Simulation summary

a learned potential, harmonic, on a structure that the potential relaxed and DFT didn't run on BaSrO2 in P63/mmc finished: upper-to-lower edge frequency ratio of the lowest phonon band gap (machine-learning potential, 1 if no gap) = 1, zero-point energy from a machine-learned potential = 38.4 meV atom⁻¹, MLIP vibrational entropy S_vib at 298 K = 118.4 J/(mol K)
PBEsol, harmonic run on NbSiSb in P4/nmm, element: Sb finished: PBEsol first phonon gap edge ratio (upper/lower, 1 if gapless) = 1, PBEsol zero-point energy = 41.5 meV atom⁻¹, phonon entropy at 298 K calculated with the PBEsol functional = 79.5 J/(mol K), average Sb vibrational frequency (PBEsol) = 149 cm^-1, mean force constant of Sb (PBEsol) = 173 N/m, one-dimensional root mean square displacement of antimony atoms at 0 K (PBEsol) = 0.0321 Å